Simulation summary

CoPd$_{3}$Ge$_{2}$ in P$\bar{6}$2m, compare: mixture by PBEsol against the same mixture relaxed again -> E(compound) − E(competing-phase mixture) in PBEsol 59 meV per atom